When Sc$_{2}$IrPt (Fm$\bar{3}$m) is calculated with DFT (r2SCAN), the spectral position of the reflectivity minimum is 460 nm and the reflectance at the dip minimum is 23 %.

When a C vacancy in wurtzite carborundum is calculated with DD-RSH-CAM (remark: further charges may be stable), the emission FWHM at 300 K for hole capture in charge state +1 is 0.43 eV.

We ran DFT-LDA on Ga$_{2}$SiSe (I$\bar{4}$2d) and found that its ΔE$_{f}$ is -0.2 eV per atom.

When TaMnIrPt (Pmmm) is calculated with r2SCAN+SOC, the Ta orbital moment for magnetization along the b axis is -0.056 μB, the Mn orbital moment for magnetization along the b axis is 0.027 μB and the m$_{orb}$(Ta) for M ∥ c is -0.047 μB.

When Pd$_{2}$Au$_{7}$ (P$\bar{3}$1m) is calculated with DFT (r2SCAN), the calculated bandgap energy is 0.0 eV.

We ran DFT (PBEsol) on CsReCl$_{6}$ (R$\bar{3}$) and found that its bulk modulus K is 11 GPa.

We ran r2SCAN+rVV10 on AgCuSnTe$_{3}$ (P2$_{1}$/m) and found that its Ag 4d partial density of states at the Fermi level per eV per Ag atom is 0.13, its Cu 3d partial density of states at the Fermi level per eV per Cu atom is 0.21, its Sn 5s partial density of states at the Fermi level per eV per Sn atom is 0.19, its Sn 5p partial density of states at the Fermi level per eV per Sn atom is 0.24, its Te 5s partial density of states at the Fermi level per eV per Te atom is 0.018 and its Te 5p partial density of states at the Fermi level per eV per Te atom is 0.61.

When calcium diantimonide (Cmcm) is calculated with r2SCAN+rVV10, the ΔE$_{f}$ is -0.7 eV per atom.

We ran DFT (r2SCAN) on an isolated Zr solute atom in L12 titanium trialuminide (Pm$\bar{3}$m) (remark: it replaces Ti) and found that its solution enthalpy at the solid solubility limit is 0.21 eV and its solute relaxation volume is 6.7 Å³ per solute atom.

When a H interstitial defect in Sr$_{2}$Zr$_{3}$O$_{8}$ (C2/m) is calculated with hybrid DFT (HSE06), the (+/-) CTL above the VBM is 4.29 eV and the (+/-) CTL below the CBM is 1.21 eV.

When MgGeSe$_{3}$ (Pm) (bands: hse06, direction: fastest, kelvin: 300, field: 100, length: 50) is calculated with ensemble Monte Carlo (on r2SCAN's valleys corrected by HSE06) (remark: with couplings borrowed from higher states), the peak electron drift velocity is 1.14 10⁷ cm/s, the electric field to reach 90% of the maximum electron drift velocity is 63 kV/cm, the drop in electron drift velocity from its peak to its value at twice the peak field is 14 %, the electron drift velocity under an applied field of 100 kV/cm is 1.14 10⁷ cm/s, the ensemble-averaged electron energy at a field strength of 100 kV/cm is 0.175 eV and the electron ⟨v⟩ over the first 50 nm travelled at F = 100 kV/cm is 1.28 10⁷ cm/s.

We ran DFT (r2SCAN) on ZnSn$_{3}$(P$_{2}$O$_{7}$)$_{2}$ (P2$_{1}$/c) and found that its m$_{e}$* (DOS) is 4.6 m_e, its N$_{c}$ at 300 K is 2.5e+20 cm⁻³, its gap to the next-higher conduction band is 0.00 eV, its effective hole mass is 1.7 m_e, its DOS effective mass m*$_{DOS}$ (holes) is 5.1 m_e and its VB effective density of states at 300 K is 2.9e+20 cm⁻³.

We ran PET-OMat-S (machine-learned potential) on Cd$_{4}$MgBeSe$_{5}$Te (Cm) and found that its ΔE$_{f}$ is -0.7 eV per atom.

We ran r2SCAN+rVV10 with HSE06 band edges on R-3m LiRhO2(0001) on I41/a CaZnF4(101) and found that its barrier height for holes going from LiRhO$_{2}$ to CaZnF$_{4}$ is 4.62 eV and its barrier height for electrons going from CaZnF$_{4}$ to LiRhO$_{2}$ is 0.177 eV.

We ran DFT (r2SCAN) on LaAuSn (F$\bar{4}$3m) and found that its bulk modulus K is 75 GPa.

When Pd$_{2}$Pt$_{2}$Cu$_{5}$ (P$\bar{1}$) is calculated with DFT (r2SCAN), the C$_{11}$ is 276 GPa, the C$_{12}$ is 161 GPa, the C$_{13}$ is 121 GPa, the C$_{22}$ is 283 GPa, the C$_{23}$ is 137 GPa and the C$_{33}$ is 308 GPa.